Simulation summary

Calculations on a pair made of a F atom occupying an O lattice site and a F atom occupying an O lattice site ($\mathrm{F_{O}}$–$\mathrm{F_{O}}$) in cubic Y$_2$O$_3$ with PBE0 yield a pair binding energy for ($\mathrm{F_{O}}$–$\mathrm{F_{O}}$)$^{••}$ from $\mathrm{F_{O}}^{•}$ + $\mathrm{F_{O}}^{•}$ (energy cost of separating the pair) of -0.28 eV, a pair binding energy for ($\mathrm{F_{O}}$–$\mathrm{F_{O}}$)$^{×}$ from $\mathrm{F_{O}}^{×}$ + $\mathrm{F_{O}}^{×}$ (energy cost of separating the pair) of 0.51 eV, a pair binding energy for ($\mathrm{F_{O}}$–$\mathrm{F_{O}}$)′ from $\mathrm{F_{O}}$′ + $\mathrm{F_{O}}^{×}$ (energy cost of separating the pair) of 0.37 eV and a pair binding energy for ($\mathrm{F_{O}}$–$\mathrm{F_{O}}$)′′ from $\mathrm{F_{O}}$′ + $\mathrm{F_{O}}$′ (energy cost of separating the pair) of -0.15 eV.
With DFT (r2SCAN), we obtain for La$_6$RhPt$_2$ (P2$_1$/c) a volume per atom of 31.3 Å3/atom.
Calculations on NaTaO$_3$ (R3c) with hybrid DFT (HSE06) yield an average electron effective mass of 0.53 m_0.
Calculations on Sc$_2$Cu$_{17}$ (P6$_3$/mmc) with DFT (r2SCAN) yield an orientationally averaged coefficient of linear thermal expansion α$_L$ at 300 K from fully quasiharmonic r²SCAN calculations of 16.2 ppm/°C and a fraction of the positive contribution to thermal expansion canceled by modes with negative Grüneisen parameters at 300 K (r2SCAN) of 0.00 %.
Calculations on Zn$_3$SnS$_2$F$_6$ (P$\bar{3}$m1) with hybrid DFT (HSE06) yield a calculated E$_g$ (direct) of 4.70 eV, a calculated electronic band gap E$_g$ with SOC included of 4.54 eV and a calculated SOC-corrected minimum direct gap of 4.70 eV.
Calculations on a Mg atom occupying a Tb lattice site ($\mathrm{Mg_{Tb}}$) in KTbS$_2$ (R$\bar{3}$m) with hybrid DFT (HSE06) (remark: 4f levels left out) yield a (+/−) defect level above the top of the valence band of 0.68 eV and a (+/−) defect level below the bottom of the conduction band of 2.52 eV.
Calculations on electrons as charge carriers in Rh$_2$MoO$_6$ (P4$_2$/mnm) with r²SCAN+SOC (remark: The undoped crystal's own electrons and holes change the coefficient by 10 μV/K or more up to 10²¹ per cm³ at 300 K, up to 10²¹ at 600 K and up to 10²¹ at 900 K, and the second set's often at heavier doping and lower temperature too. Those values, of which some even have their sign reversed, hang on the overlap, and on giving electrons and holes the same relaxation time. r2SCAN can close a real gap. HSE06 gives these bands a gap of 0.63 eV) yield a peak relaxation-time-normalized power factor at 300 K of 1.1 ×10¹⁰ W/(m K² s), a peak relaxation-time-normalized power factor at 600 K of 5.7 ×10¹⁰ W/(m K² s) and a peak relaxation-time-normalized power factor at 900 K of 10 ×10¹⁰ W/(m K² s).
With r²SCAN+rVV10, we obtain for the (10-1) surface of TeO2 (P-1) (ending in O over Te) a surface energy γ of 0.28 J/m².
With DFT (r2SCAN), we obtain for LaRuSi$_2$ (P2$_1$/m) a (ρλ)_max (worst transport axis) of 30.8 ×10⁻¹⁶ Ω m².
With DFT (r2SCAN), we obtain for Sc$_6$Ni$_5$Pt (Cmmm) a Sc 3d partial density of states at the Fermi level per eV per Sc atom of 0.52, a Ni 3d partial density of states at the Fermi level per eV per Ni atom of 0.47 and a Pt 5d partial density of states at the Fermi level per eV per Pt atom of 0.18.
Calculations on FePdP6 (C2/m) with DFT (r2SCAN) yield a lightness (L*) of 75, a CIELAB red-green coordinate a* of 0.00, a colour coordinate b* of -1 and a CIELAB chroma C* of 1.
Calculations on La8As3NTe4 (R-3m) with r²SCAN+rVV10 yield a size of the N NMR quadrupolar coupling C$_Q$ of 0.099 MHz and a highest N NQR frequency of 0.074 MHz.
With DFT (r2SCAN), we obtain for Co2Ni5Pd5 (C2/m) a magnetization M of 0.80 Bohr magnetons per atom.
Calculations on Rb$_6$HBr$_3$Cl$_2$ (C2/m) with r²SCAN+rVV10 yield a splitting of the top two valence bands of 1.41 eV.
Calculations on BaLuCo$_4$O$_7$ (Pna2$_1$) with r²SCAN+U yield a volume per atom of 13.4 Å3/atom.
Calculations on MnFeGe (Pnma) with PBEsol+DMFT yield a largest local d moment surviving at long times in the paramagnet of 2.939 μB and a maximum equal-time d-shell moment of 3.225 μB.